First-principles data

Task: estimate the HSE06 + spin-orbit coupling result for holes in RhS4Sb (C2/m).
Answer: largest ratio of power factor to scattering time at room temperature 9.6 ×10¹⁰ W/(m K² s), largest ratio of power factor to scattering time at 600 K 25 ×10¹⁰ W/(m K² s) and largest ratio of power factor to scattering time at 900 K 43 ×10¹⁰ W/(m K² s)

Task: estimate the GGA-PBEsol result for intermetallic BaPt2Au3 (Cmmm).
Answer: mean atomic volume 20.3 Å3/atom

Q: What does r²SCAN give for intermetallic YZn3Ga (I4mm)?
A: The lightness in the CIE L*a*b* color space is 75, the a* is 1, the yellowness (b*) is 0.00 and the chroma C* is 1.

Task: estimate the HSE result for intermetallic BaHg2 (Imma).
Answer: mean atomic volume 32.0 Å3/atom

Task: estimate the r2SCAN, against HSE06's band edges result for a Na dopant on a Sr site in Al6Ga8O32Sr12Te (I-4).
Answer: acceptor level above the VBM 1.25 eV and deepest defect transition level, from the nearer of the VBM and CBM 1.10 eV

Q: What does DFT-LDA give for the BeN2OSr3 (110) surface (P4/mmm) (13.2 Å film)?
A: The E_vac − E_VBM is 3.15 eV.

Task: estimate the r2SCAN+rVV10 result for C18H12ClCu2N4O2 (Ama2).
Answer: saturation magnetisation μ_0M_s 0.030 T

Q: What does HSE give for the Al2BaO8Si2 (11-1) surface (C2/c) (terminated by AlSi over 2 O, from the bulk band edges)?
A: The E_vac − E_VBM is 7.57 eV.

Task: estimate the r2SCAN+rVV10 and r2SCAN result for tin selenide (SnSe2) (Fd-3m).
Answer: vibrational frequency with the highest IR intensity 153 cm^-1, IR intensity of the most intense mode 560 km/mol, summed IR intensity ΣI_IR 718 km/mol and maximum polar-mode LO frequency ω_LO 245 cm^-1

Task: estimate the HSE result for sodium zinc oxide (Na2ZnO2) (P2_1/c).
Answer: theoretical E_g^dir 3.14 eV

Task: estimate the r2SCAN+rVV10 result for Sn2GeI6 (P-31m).
Answer: electric field gradient (EFG) V_zz at iodine nuclei 4.22 ×10²¹ V/m², I quadrupolar asymmetry parameter η_Q 0.85, magnitude of e²qQ/h at the I site 70.2 MHz and I NQR frequency ν_NQR (highest line) 19.0 MHz

Q: What does r²SCAN give for intermetallic LaMgNiAl (Amm2)?
A: The elastic stiffness C44 is 36.7 GPa, the elastic stiffness C55 is 40.6 GPa and the elastic stiffness C66 is 63.3 GPa.

Q: What does r2SCAN with HSE06 band edges give for a Li dopant on a Mg site in inverse spinel Ga2MgO4 (Imma) (remark: further charges may be stable)?
A: The E(0/−1) - E_VBM is 1.55 eV and the E_CBM - E(0/−1) is 3.00 eV.

Task: estimate the r²SCAN result for NbRh2Pd (P4/mmm).
Answer: ε_2 at 3 eV excluding the intraband (Drude) term 36 and ε_2 at 5 eV excluding the intraband (Drude) term 7.2

Task: estimate the r2SCAN+rVV10 with HSE06 band edges result for a native K interstitial in potassium silver arsenide (K3Ag3As2) (R-3m) (in the growth that favours it most).
Answer: formation energy at the VBM for charge state +1 0.71 eV and formation energy at the VBM for charge state 0 2.32 eV

Task: estimate the r2SCAN + spin-orbit coupling result for holes in silver bismuth oxide (Ag2BiO3) (Pnn2) (remark: The undoped crystal's own electrons and holes change the coefficient by 10 μV/K or more up to 10¹⁹ per cm³ at 900 K, and the second set's often at heavier doping and lower temperature too. Those values hang on the gap, and on giving electrons and holes the same relaxation time. r2SCAN usually makes a gap too narrow. HSE06 gives these bands a gap of 1.50 eV).
Answer: largest ratio of power factor to scattering time at room temperature 5.0 ×10¹⁰ W/(m K² s), largest ratio of power factor to scattering time at 600 K 14 ×10¹⁰ W/(m K² s) and largest ratio of power factor to scattering time at 900 K 21 ×10¹⁰ W/(m K² s)